Calculated properties

a-Te33.33O66.67 by r2SCAN+rVV10 (remark: a learned potential made the glass) → vibrational contribution to the entropy at room temperature 2.95 k_B per atom, phonon zero-point energy 60.4 meV atom⁻¹